Computed values

Compound  Space group  Method  Result
Pd-Au-Zn compound PdAu₅Zn₄  Cmmm, orthorhombic  PBEsol  unit-cell volume (Z = 2) 306.1 Å³
ordered Al₀.₇₅Ga₀.₂₅P  P4̄3m, cubic  GFN1-xTB (tight binding)  unit-cell volume (8 atoms) 173.4 Å³; volume per atom 21.67 Å³